Calculated properties

| formula | space group | system | theory | remark | result | observed |
|---|---|---|---|---|---|---|
| tetragonal Ba4KSb3O | I4/mcm | - | r2SCAN+rVV10 | - | hole mass (in the ab plane) 2.4 m_e; hole mass (along c) 10 m_e | - |
| monoclinic ZnCuRaF7 | P21/c | - | r2SCAN+U | - | shear modulus 31 GPa; Young's modulus 80 GPa | - |
| (20-21) hexagonal ZnMn3Nb3Si2 surface | P-62m | - | r2SCAN meta-GGA | - | surface energy 2.15 J/m2 | - |
| monoclinic HfNa2Br6 | C2/m | - | PET-MAD-S 1.6 (machine-learned potential) | - | formation energy -1.81 eV/atom | - |
| LaEuCoH6 | F-43m | - | r2SCAN meta-GGA | - | nearest neighbours (Co–H) 1.69 Å; nearest neighbours (Eu–H) 2.58 Å; nearest neighbours (La–H) 2.58 Å | - |
| α-alumina | - | - | r2SCAN0 | - | elastic constant C33 535 GPa; elastic constant C44 161 GPa; elastic constant C66 179 GPa | C33 501 GPa (corundum, 298 K), C44 147 GPa (sapphire, single crystal), C66 170.5 GPa (corundum, single crystal) |
| Lu2AsO2 | I4/mmm | - | mBEEF | doubtful: it includes the strain energy of another functional's geometry | formation energy -2.79 eV/atom | - |
| CdI2-type titanium ditelluride | - | +3% shear strain between [1-100] and [11-20] | r2SCAN+D3(BJ) | - | lowest optical phonon at the zone centre (negative if imaginary) 103.1 cm⁻¹ | - |
| triclinic Ti5La4Te3O24 | P1 | - | r2SCAN meta-GGA | - | mean Bader charge (La) 2.30 e; mean Bader charge (Ti) 2.31 e; mean Bader charge (Te) 3.09 e; mean Bader charge (O) -1.25 e | - |
| orthorhombic NiCeC2 | Amm2 | - | r2SCAN meta-GGA | - | electrons per atom (filled shells, Ce 5d) 2.1; band centre from the Fermi level (filled shells, Ce 5d) -3.60 eV; electrons per atom (filled shells, Ce 4f) 1.1; band centre from the Fermi level (filled shells, Ce 4f) -0.80 eV; electrons per atom (filled shells, Ni 3d) 8.6; band centre from the Fermi level (filled shells, Ni 3d) -2.80 eV | - |
| tetragonal titanium aluminide (110)/tetragonal PZT 50/50 (110) [perovskite (100)] | - | - | r2SCAN+rVV10 | - | shortest distance across 1.89 Å; interface dipole 1.54 eV | - |
| CaAuGe | Imm2 | - | r2SCAN meta-GGA | - | nearest neighbours (Au–Ge) 2.63 Å; nearest neighbours (Ca–Au) 3.07 Å; nearest neighbours (Ca–Ge) 3.07 Å | - |
| rhombohedral nickel stannate | R-3 | -2.25% uniaxial strain along [11-20] | HSE06 hybrid DFT | - | mean transverse strain 0.767 % | - |
| monoclinic yttrium metaphosphate | Cc | - | r2SCAN shifted to the HSE06 gap | - | refractive index at long wavelengths 1.55; electronic permittivity 2.40; refractive index at 589 nm 1.56; birefringence at long wavelengths 0.014; birefringence at 589 nm 0.015; Abbe number 76 | - |
| monoclinic TiMg3SrN4 | Cm | - | r2SCAN meta-GGA | signs depend on the cell's orientation | piezoelectric stress coefficient (e11) 0.11 C/m²; piezoelectric stress coefficient (e12) 0.00 C/m²; piezoelectric stress coefficient (e13) 0.39 C/m²; piezoelectric stress coefficient (e15) -0.04 C/m²; piezoelectric stress coefficient (e24) -0.11 C/m²; piezoelectric stress coefficient (e26) 0.15 C/m² | - |
| monoclinic HfZnLaAs3 | P21/m | +1.2% uniaxial strain along [001] | r2SCAN meta-GGA | - | longest distance from La to its first shell of neighbours 3.270 Å; mean transverse strain -0.403 % | - |